First-principles data

Experiment gives ZnSiO3 (C2/c) a bulk modulus of 75 GPa (clinopyroxene HT-C2/c) and a heat capacity of 84.8 J/(mol K) (monoclinic, 298 K). Calculations on clinopyroxene ZnSiO₃ with r2SCAN meta-GGA yield a bulk modulus K0 in the static approximation of 69 GPa, a heat capacity at constant pressure (T = 300 K) of 85.0 J/(mol K) and a specific heat capacity at room temperature of 0.603 J g⁻¹ K⁻¹.